{"formula": "Co2AlSi2", "sg": "P-4c2, no. 116", "xc": "r2SCAN meta-GGA", "magnetic moment [μB per atom]": 0.19}